compound	space group	theory	remark	result
CaB3O3(OH)5·4H2O	P21/c	optB88-vdW	it relaxed far from the starting structure	unit cell volume 954.7 Å³; number of formula units Z 4
Heusler AlTiCo2	-	r2SCAN	-	unit cell volume (Z = 4) 197.3 Å³
Na3K2I5	C2/m	r²SCAN+rVV10	-	unit cell volume 753.6 Å³; number of formula units Z 2
Ga3Au6Nb2Ta	Cmmm	MACE-MPA-0 (machine-learned potential)	-	cell volume 412.8 Å³; number of formula units Z 2